Simulation summary

Formula	Space group	Theory	Hole effective mass in the ab plane [m0]	Hole eff. mass (c direction) [m0]
La$_{2}$SiAt$_{2}$	P-3m1	r²SCAN+rVV10	0.78	10